Cl6 K1 Tl2 Tm1 (R-3, #148) was studied in r2SCAN+rVV10 shifted to the HSE06 gap, where its refractive index at 589 nm (across c) equals 1.85 and its refractive index at 589 nm (along c) equals 1.84. Within r2SCAN shifted to the HSE06 gap + spin-orbit coupling, K2 O7 P2 Pb1 (P-1, #2) is found to have a refractive index at 589 nm (at 10° from c) of 1.72, a refractive index at 589 nm (at 20° from a) of 1.75 and a refractive index at 589 nm (at 33° from b) of 1.76. Within r2SCAN shifted to the HSE06 gap, NaErW2O8 (I-4) is found to have a refractive index at 589 nm (across c) of 2.08 and a refractive index at 589 nm (along c) of 2.02. Within r2SCAN+rVV10 shifted to the HSE06 gap, C13H8F2O (C2/c) is found to have a refractive index at 589 nm (along c) of 1.56, a refractive index at 589 nm (along b) of 1.91 and a refractive index at 589 nm (perpendicular to the bc plane) of 2.03. F1 Gd1 Mo1 O4 (P21/c, #14) was studied in r2SCAN shifted to the HSE06 gap, where its refractive index at 589 nm (at 30° from c) equals 1.97, its refractive index at 589 nm (at 53° from a) equals 2.02 and its refractive index at 589 nm (along b) equals 2.03. Within r2SCAN shifted to the HSE06 gap, YCo(CN)6 (yttrium hexacyanocobaltate) (P63/mmc, #194) is found to have a refractive index at 589 nm (across c) of 1.57 and a refractive index at 589 nm (along c) of 1.60. Within r2SCAN+rVV10 shifted to the HSE06 gap, Bi1 Na1 Pb2 Se4 (P2/m, #10) is found to have a refractive index at 589 nm (at 49° from c) of 4.98, a refractive index at 589 nm (along b) of 5.08 and a refractive index at 589 nm (at 30° from a) of 6.32. Am2 B2 Mg1 O6 (C2/m, #12) was studied in r2SCAN shifted to the HSE06 gap, where its refractive index at 589 nm (at 8° from c) equals 2.37, its refractive index at 589 nm (along b) equals 2.47 and its refractive index at 589 nm (nearly perpendicular to the bc plane) equals 2.75. Ba2 In5 P5 (Pnma, #62) was studied in r2SCAN+rVV10 shifted to the HSE06 gap, where its refractive index at 589 nm (along a) equals 4.37, its refractive index at 589 nm (along b) equals 3.90 and its refractive index at 589 nm (along c) equals 3.95. Within r2SCAN+rVV10 shifted to the HSE06 gap, Br1 I2 Li1 (P1, #1) is found to have a refractive index at 589 nm (at 31° from a) of 1.85, a refractive index at 589 nm (at 59° from b) of 2.74 and a refractive index at 589 nm (nearly perpendicular to the ab plane) of 3.83. C3 Eu1 Na3 O9 (Ama2, #40) was studied in r2SCAN shifted to the HSE06 gap, where its refractive index at 589 nm (along a) equals 1.75, its refractive index at 589 nm (along b) equals 1.70 and its refractive index at 589 nm (along c) equals 1.63. Within r2SCAN+rVV10 shifted to the HSE06 gap, Br1 O2 S1 Tl1 (Pmmn, #59) is found to have a refractive index at 589 nm (along a) of 2.93, a refractive index at 589 nm (along b) of 2.17 and a refractive index at 589 nm (along c) of 2.06. MgRuF6 (P-31c) was studied in r2SCAN shifted to the HSE06 gap, where its refractive index at 589 nm (across c) equals 1.65 and its refractive index at 589 nm (along c) equals 1.66. HgTl2Te (R-3m) was studied in r2SCAN+rVV10 shifted to the HSE06 gap, where its refractive index at 589 nm (across c) equals 5.95 and its refractive index at 589 nm (along c) equals 4.94. Within r2SCAN shifted to the HSE06 gap, B2 Bi1 O6 Y1 (R-3, #148) is found to have a refractive index at 589 nm (across c) of 1.99 and a refractive index at 589 nm (along c) of 1.92. Within r2SCAN shifted to the HSE06 gap, Ba1 Ga3 La1 O7 (Cmm2, #35) is found to have a refractive index at 589 nm (along a) of 1.85, a refractive index at 589 nm (along b) of 1.82 and a refractive index at 589 nm (along c) of 1.85. Within r2SCAN shifted to the HSE06 gap, Ag1 Ca1 F6 La1 (P3, #143) is found to have a refractive index at 589 nm (across c) of 1.62 and a refractive index at 589 nm (along c) of 1.63. Within r2SCAN shifted to the HSE06 gap, F8 Hg2 K1 Pd1 (P-1, #2) is found to have a refractive index at 589 nm (at 11° from a) of 1.65, a refractive index at 589 nm (at 42° from b) of 1.74 and a refractive index at 589 nm (at 48° from b) of 1.80. Mg2 Mn1 Mo1 O6 (P1, #1) was studied in r2SCAN+U shifted to the HSE06 gap, where its refractive index at 589 nm (at 6° from c) equals 2.08, its refractive index at 589 nm (nearly perpendicular to the bc plane) equals 2.53 and its refractive index at 589 nm (at 31° from b) equals 2.86. Within r2SCAN+rVV10 shifted to the HSE06 gap, As1 Cs2 Na1 S4 (C2/m, #12) is found to have a refractive index at 589 nm (at 54° from c) of 2.01, a refractive index at 589 nm (at 33° from a) of 2.04 and a refractive index at 589 nm (along b) of 2.06. O12 Ta4 Th1 (I4/mmm, #139) was studied in r2SCAN shifted to the HSE06 gap, where its refractive index at 589 nm (across c) equals 2.12 and its refractive index at 589 nm (along c) equals 2.28. C10H6Br6HgN2 (C2/m) was studied in r2SCAN+rVV10 shifted to the HSE06 gap, where its refractive index at 589 nm (at 8° from c) equals 1.82, its refractive index at 589 nm (nearly perpendicular to the bc plane) equals 2.05 and its refractive index at 589 nm (along b) equals 2.09. Within r2SCAN+rVV10 shifted to the HSE06 gap, Bi2 Rb3 Se6 U1 (C2/m, #12) is found to have a refractive index at 589 nm (nearly perpendicular to the ab plane) of 2.61, a refractive index at 589 nm (at 12° from a) of 2.91 and a refractive index at 589 nm (at 11° from b) of 2.94. Within r2SCAN shifted to the HSE06 gap, Li4 Se8 Sn3 (R-3m, #166) is found to have a refractive index at 589 nm (across c) of 3.01 and a refractive index at 589 nm (along c) of 2.83.